monoclinic AgBr2 (C2/m)
functional: r²SCAN+rVV10
states at the Fermi level: 0.67 per eV per atom

tetragonal Os2BaP2 (I4/mmm)
functional: HSE
computed band gap with spin-orbit coupling: 0.00 eV

CaLaTeSe (R3m)
functional: r²SCAN+rVV10
states at Fermi level with spin-orbit coupling: 0.46 per eV per atom

glassy Ge21Sb39Se40
functional: r²SCAN+rVV10
remark: a learned potential made the glass; this method failed its lab check; its conductivities tend to be low
Allen-Feldman thermal conductivity (100 K): 0.148 W/(m K)
Allen-Feldman thermal conductivity (150 K): 0.156 W/(m K)
Allen-Feldman thermal conductivity (200 K): 0.159 W/(m K)
Allen-Feldman thermal conductivity (250 K): 0.160 W/(m K)
Allen-Feldman thermal conductivity (400 K): 0.162 W/(m K)
Allen-Feldman thermal conductivity (500 K): 0.162 W/(m K)

tetragonal Zn4Ni15Hf (P4/mmm)
functional: r²SCAN
site moments (Hf): -0.06 μB

Ba3Ge5 (Cmcm)
functional: r²SCAN
absorption of a small sphere in water (400 to 700 nm): 12 μm²/μm³
absorption of a small sphere in water (700 to 1350 nm): 7.0 μm²/μm³

tetragonal Sn2InSr (P4/mmm)
functional: r²SCAN
mean Bader basin volume (Sr): 21.4 Å³
mean Bader basin volume (In): 25.8 Å³
mean Bader basin volume (Sn): 35.5 Å³

monoclinic BaTa2O6 (barium metatantalate) (C2/m), at 600 kelvin
functional: r²SCAN
median speed (heat carriers along the best direction): 2.1 km/s
median lifetime (heat carriers along the best direction): 1.8 ps

NaSb0.5Nb0.5O3/LaGaO3 heterojunction on LaGaO3(001)
functional: a dielectric-dependent hybrid + SOC
hole barrier from the first layer into the second: -0.367 eV
computed first layer's gap: 4.763 eV
computed second layer's gap: 5.822 eV

TaRuIrPt (Pmmm)
functional: r²SCAN
states at the Fermi level: 0.36 per eV per atom

tetragonal UPSe (P4/nmm)
functional: r²SCAN
formation energy: -1.31 eV/atom

tetragonal Ga4Se (I4/m)
functional: r²SCAN+rVV10
volume: 19.0 Å³/atom